DFT results

r2SCAN gives Sr6ZnIr2O12 (space group C2/m) a hole effective mass along the b axis of 5.9 m_0, a hole effective mass at 13° from [10−1] of 6.6 m_0 and a mh at 30° to the (001) plane normal of 13 m_0.

r2SCAN+U predicts that InCrO4 (space group #63) has a hole mass along the a-axis of 2.8 m_0 and a hole effective mass along c of 7.5 m_0.

r2SCAN+rVV10 gives Tl2YBiS4 (space group #10) a mh at 3° to the (001) plane normal of 0.31 m_0, a mh* (3° from a) of 0.63 m_0 and a hole effective mass along the b axis of 0.68 m_0.

r2SCAN+rVV10 predicts that CsK2MoS4 (space group #42) has a hole effective mass along the b axis of 4.5 m_0 and a hole mass along the a-axis of 5.7 m_0.

r2SCAN+rVV10 gives Sr2CuCl6 (space group #14) a hole effective mass along the b axis of 8.0 m_0, a mh* (11° from a) of 11 m_0 and a mh at 11° to the (001) plane normal of 23 m_0.

r2SCAN+rVV10 predicts that Ba2CrSe4 (space group #62) has a hole effective mass along the b axis of 0.73 m_0, a hole effective mass along c of 0.99 m_0 and a hole mass along the a-axis of 1.5 m_0.

r2SCAN+rVV10 predicts that FrAgUSe3 (space group Cmcm) has a hole effective mass along c of 3.3 m_0 and a hole mass along the a-axis of 3.5 m_0.

r2SCAN+rVV10 predicts that Cs2NpTe3 (space group #63) has a hole effective mass along c of 0.098 m_0, a hole effective mass along the b axis of 25 m_0 and a hole mass along the a-axis of 31 m_0.

r2SCAN predicts that tetrasodium orthosilicate (space group #2) has a mh* (19° from a*) of 15 m_0, a hole effective mass at 13° from [011] of 16 m_0 and a mh* (16° from b*) of 28 m_0.

r2SCAN+rVV10 predicts that Tl3Ba2USe6 (space group C2/m) has a mh at 8° to the (001) plane normal of 2.6 m_0, a mh* (8° from a) of 5.0 m_0 and a hole effective mass along the b axis of 7.4 m_0.

r2SCAN+rVV10 predicts that KGaGeSe3 (space group Cmcm) has a hole effective mass along c of 0.18 m_0, a hole mass along the a-axis of 0.42 m_0 and a hole effective mass along the b axis of 0.90 m_0.

r2SCAN+rVV10 gives PuSeBr (space group #59) a hole effective mass along the b axis of 14 m_0 and a hole mass along the a-axis of 28 m_0.

r2SCAN+rVV10 predicts that Rb3As2Cl9 (space group P-3m1) has an effective hole mass parallel to the ab plane of 2.1 m_0 and a hole effective mass along c of 0.51 m_0.

r2SCAN+U+rVV10 predicts that CuFeICl3 (space group #1) has a hole effective mass at 3° from [1−10] of 3.1 m_0, a hole effective mass at 15° from [11−1] of 12 m_0 and a mh at 4° to [001] of 25 m_0.

r2SCAN+U gives LiAgMn2Cl6 (space group #146) an effective hole mass parallel to the ab plane of 6.0 m_0 and a hole effective mass along c of 8.6 m_0.

r2SCAN predicts that Ca3MoO6 (space group #148) has an effective hole mass parallel to the ab plane of 4.8 m_0 and a hole effective mass along c of 6.8 m_0.